Simulation summary

With r2SCAN+U shifted to the HSE06 gap, we obtain for Co₃Al₂Si₃O₁₂ garnet a direct-transition absorption onset at α = 10 × 10⁴ cm⁻¹ of 5.24 eV, an α_dir(589 nm) of 0.00 per μm and an ideal PCE at 0.5 μm absorber thickness (direct transitions only) of 0.0 %. Calculations on the ZnPtF₆(011̄2) [R3̄]/SiC(110) [F4̄3m] interface with r2SCAN+rVV10 yield an ideal work of separation (W_sep) of 2.73 J/m2, a shortest interfacial contact distance of 1.44 angstrom and an interface dipole of 1.93 eV. With r2SCAN, we obtain for Rb₂BaOsO₆ (space group #148) an effective hole mass parallel to the ab plane of 5.1 mₑ and a c-axis hole effective mass of 4.9 mₑ. With r2SCAN shifted to the HSE06 gap, we obtain for Li2CuBr4 (space group C2/m) a refractive index (589 nm, 41° from c) of 1.90, a refractive index along the b axis at 589 nm of 2.32 and a RI at 589 nm (vibration direction 44° from a) of 2.38. With r2SCAN+rVV10, we obtain for CsTmS₂ (space group #194) (remark: 4f levels left out) an energy above the convex hull of 0.0 meV per atom and a ρ_calc of 5.51 g/cc. With rev-vdW-DF2, we obtain for Te₂Se (space group #186) a ρ_calc of 6.17 g/cc and a decomposition energy (negative if stable) of 45 meV per atom. With r2SCAN, we obtain for Ta₃V₂W₃ (space group #71) a ρ × λ (worst axis) of 13.5 ×10⁻¹⁶ Ω m². Calculations on K₂SrBe₂Cl₈ (space group #166) with r2SCAN yield an electric field gradient Vzz at K of -1.16 ×10²¹ V/m², an EFG asymmetry parameter η at the K site of 0.00, a K quadrupolar coupling magnitude of 1.69 MHz, a highest K NQR frequency of 0.847 MHz, an electric field gradient Vzz at Sr of -6.35 ×10²¹ V/m² and an EFG asymmetry parameter η at the Sr site of 0.00. Calculations on Hf₂NiP₂ (space group #194) with r2SCAN yield an interband ε2 at 3 eV of 12 and an interband ε2 at 5 eV of 8.6. Calculations on ordered NaLi₂As₀.₅Sb₀.₅ (space group #25) with PBEsol (remark: without LO-TO splitting) yield a maximum zone-center phonon frequency (no LO-TO splitting) of 423 1/cm. With r2SCAN+rVV10, we obtain for LaY₂In₃Te₆ (space group #12) a mean La on-site force constant of 97 N/m, a mean Y on-site force constant of 92 N/m, a mean In on-site force constant of 23 N/m and a mean Te on-site force constant of 66 N/m. With MACE-MPA-0 (machine-learned potential), we obtain for HfPt₃ (space group #221) (keeping the CrPt₃ lattice) a Voigt–Reuss–Hill shear modulus of 152.8 GPa, a Hill-averaged Young's modulus of 401.9 GPa, an elastic stiffness c11 of 515.7 GPa, an elastic stiffness c12 of 284.4 GPa, an elastic stiffness c44 of 184.2 GPa and a Poisson's ratio νH in the Hill approximation of 0.315. With r2SCAN, we obtain for FeRhPdPt (space group #119) a local magnetic moment on Fe of 3.45 Bohr magnetons, a local magnetic moment on Rh of 1.01 Bohr magnetons, a local magnetic moment on Pd of 0.44 Bohr magnetons and a local magnetic moment on Pt of 0.50 Bohr magnetons. With r2SCAN, we obtain for Nb4As3 (space group Cmcm) an elastic constant C44 of 88.0 GPa, an elastic constant C55 of 103 GPa and an elastic constant C66 of 114 GPa. Calculations on amorphous Ge-Se-As (36 at.% Se and 18 at.% As, balance Ge) with r2SCAN (remark: a learned potential made the glass) yield a static dielectric constant of 19.567. With r2SCAN, we obtain for NaSr₃BiO₆ (space group #167) a one-dimensional r.m.s. amplitude of vibration of sodium atoms at 298 K of 0.107 angstrom, a one-dimensional r.m.s. amplitude of vibration of strontium atoms at 298 K of 0.082 angstrom, a one-dimensional r.m.s. amplitude of vibration of bismuth atoms at 298 K of 0.060 angstrom and a one-dimensional r.m.s. amplitude of vibration of oxygen atoms at 298 K of 0.095 angstrom.